{"formula": "PtSc6I10", "sg": "#2", "xc": "r2SCAN+rVV10", "mean atoms-in-molecules (AIM) basin volume for Pt [Å³]": 36.9, "mean atoms-in-molecules (AIM) basin volume for Sc [Å³]": 12.0, "mean atoms-in-molecules (AIM) basin volume for I [Å³]": 44.4}
{"formula": "Ba2CaPt9", "sg": "#166", "xc": "r²SCAN", "mean atoms-in-molecules (AIM) basin volume for Ba [Å³]": 21.4, "mean atoms-in-molecules (AIM) basin volume for Ca [Å³]": 13.7, "mean atoms-in-molecules (AIM) basin volume for Pt [Å³]": 20.1}